Simulation summary

a dielectric-dependent hybrid+SOC gives the β-Ga2O3/β-Al0.25In0.5Ga1.25O3 heterojunction, strained to β-Al0.25In0.25Ga1.5O3 (010) a conduction band lineup (β-Al0.25In0.5Ga1.25O3 measured from β-Ga2O3) of -0.244 eV, a calculated bandgap of β-Ga2O3 of 4.925 eV and a calculated bandgap of β-Al0.25In0.5Ga1.25O3 of 4.570 eV. HSE06+SOC predicts that In0.8125Ga0.1875As/In0.3125Al0.6875As0.5P0.5 on InP(001) has a conduction band lineup (In0.3125Al0.6875As0.5P0.5 measured from In0.8125Ga0.1875As) of 0.782 eV, a valence band lineup (In0.8125Ga0.1875As measured from In0.3125Al0.6875As0.5P0.5) of 0.471 eV, a calculated bandgap of In0.8125Ga0.1875As of 0.421 eV and a calculated bandgap of In0.3125Al0.6875As0.5P0.5 of 1.67 eV.